Compound & Space group & Method & Result \\
\hline
Hf4AlC2S & P-6m2 & DFT-r2SCAN & intensity reflection coefficient at 450 nm 41 %; intensity reflection coefficient at 550 nm 44 %; intensity reflection coefficient at 633 nm 51 %; intensity reflection coefficient at 650 nm 52 % \\
barium copper indium sulfide (BaCuInS3) & Cmcm & DFT-r2SCAN & formation energy per atom -1.21 eV per atom \\
CoCu2In3 intermetallic & P-3m1 & DFT-PBEsol & formation energy per atom 0.10 eV per atom \\
ZnSiN2 & I-42d & TPSS & electron effective mass m* 0.31 m0 \\